First-principles data

(001) AgBS₂ surface (C2/c, monoclinic), 11.6 Å film; BEEF-vdW; calculated smallest direct gap: 2.127 eV
(100) NaAg₄Cl₅ surface (I4/mmm, tetragonal), 7.7 Å film; mTASK; calculated smallest direct gap: 3.157 eV